Calculated properties

crystal, space group, functional, result
hexagonal lanthanum trihydroxide, -, r2SCAN meta-GGA, mean Bader basin volume (La) 17.4 Å³; mean Bader basin volume (O) 14.7 Å³; mean Bader basin volume (H) 3.3 Å³
Cr2Ni3Rh4, C2/m, r2SCAN meta-GGA, volume 12.7 Å³ per atom